Compound, Functional, Work of separation [J/m²], Shortest distance across [Å], Interface dipole [eV]
P4/nmm lanthanum oxyfluoride (100) with a F-43m gallium arsenide (110) overlayer, r2SCAN+rVV10, 1.33, 1.92, 2.62